With r2SCAN+rVV10, we obtain for α-Mg3Bi2 [P-3m1] an atomization energy per atom of 2.42 eV/atom.